[r2SCAN+rVV10] C9H10N4O (space group P-1): unit cell volume = 447.8 Å³, number of formula units Z = 2
[LDA] WS3 (space group P4/nmm): volume of the conventional unit cell = 216.9 Å³, number of formula units Z = 2, volume per atom = 27.12 Å³
[r²SCAN] SrNiZn2 (space group R-3m): cell volume (hexagonal axes) = 248.8 Å³, number of atoms in the cell = 12
[r2SCAN+D3(BJ)] Sb2S3 (space group Pnma): volume of the unit cell = 491.9 Å³, number of atoms in the cell = 20
[HISS] trigonal Pd₂Mg₃ (space group P3̄m1): unit-cell volume = 94.58 Å³, number of formula units Z = 1
[r²SCAN] rhombohedral La₂MgPdO₆ (space group R3̄): volume of the unit cell (hexagonal axes, 30 atoms) = 367.5 Å³
[r2SCAN+rVV10] tetragonal Gd₂RuPt (space group P4/mmm): cell volume V (4 atoms) = 82.16 Å³
[r2SCAN+D3(BJ)] ScB3N4 (space group Imm2): conventional cell volume (16 atoms) = 168.4 Å³